Calculated properties

Calculations on Cmc21 BaMgF4(010) on Pnma LaScO3(001) with r2SCAN+rVV10 yield an ideal work of separation (W$_{sep}$) of 0.988 J m⁻², a smallest cross-interface atomic separation of 2.52 Å and an interfacial dipole of -0.0430 eV.